DFT results

HfTi2Ni3PdAs4 (space group Pm) was studied in r²SCAN, where its plasma frequency equals 0.95 eV, its rms Fermi velocity equals 1.87 ×10⁵ m/s, its resistivity times mean free path equals 111 ×10⁻¹⁶ Ω m², its lowest plasma frequency equals 0.64 eV, its highest plasma frequency equals 1.16 eV and its resistivity times mean free path along best axis equals 74.9 ×10⁻¹⁶ Ω m².
Within r²SCAN, MgZr3Rh4 (space group R-3m) is found to have a plasma frequency of 4.53 eV, a rms Fermi velocity of 4.21 ×10⁵ m/s, a resistivity times mean free path of 10.8 ×10⁻¹⁶ Ω m², a lowest plasma frequency of 4.35 eV, a highest plasma frequency of 4.62 eV and a resistivity times mean free path along best axis of 10.5 ×10⁻¹⁶ Ω m².
La6Mg23Sb (space group Fm-3m) was studied in r²SCAN, where its plasma frequency equals 1.90 eV, its rms Fermi velocity equals 2.29 ×10⁵ m/s and its resistivity times mean free path equals 35.7 ×10⁻¹⁶ Ω m².
Ca2AgGa7 (space group P4mm) was studied in r²SCAN, where its plasma frequency equals 5.12 eV, its rms Fermi velocity equals 9.98 ×10⁵ m/s, its resistivity times mean free path equals 19.6 ×10⁻¹⁶ Ω m², its lowest plasma frequency equals 1.60 eV, its highest plasma frequency equals 6.16 eV and its resistivity times mean free path along best axis equals 13.7 ×10⁻¹⁶ Ω m².
CaLa3Co (space group C2/m) was studied in r²SCAN, where its plasma frequency equals 1.75 eV, its rms Fermi velocity equals 2.01 ×10⁵ m/s, its resistivity times mean free path equals 35.0 ×10⁻¹⁶ Ω m², its lowest plasma frequency equals 1.64 eV, its highest plasma frequency equals 1.81 eV and its resistivity times mean free path along best axis equals 32.4 ×10⁻¹⁶ Ω m².
Au3In4 (space group C2/m) was studied in r²SCAN, where its plasma frequency equals 6.96 eV, its rms Fermi velocity equals 10.8 ×10⁵ m/s, its resistivity times mean free path equals 11.6 ×10⁻¹⁶ Ω m², its lowest plasma frequency equals 5.62 eV, its highest plasma frequency equals 7.55 eV and its resistivity times mean free path along best axis equals 10.3 ×10⁻¹⁶ Ω m².
Within r²SCAN, AuTi3N2 (space group P6_3/mmc) is found to have a plasma frequency of 4.09 eV, a rms Fermi velocity of 3.47 ×10⁵ m/s, a resistivity times mean free path of 11.1 ×10⁻¹⁶ Ω m², a lowest plasma frequency of 3.98 eV, a highest plasma frequency of 4.15 eV and a resistivity times mean free path along best axis of 10.9 ×10⁻¹⁶ Ω m².
Cs3KMn2Br9 (space group P-3m1) was studied in r2SCAN+U+rVV10, where its plasma frequency equals 0.69 eV, its rms Fermi velocity equals 2.01 ×10⁵ m/s, its resistivity times mean free path equals 222 ×10⁻¹⁶ Ω m², its lowest plasma frequency equals 0.36 eV, its highest plasma frequency equals 0.81 eV and its resistivity times mean free path along best axis equals 170 ×10⁻¹⁶ Ω m².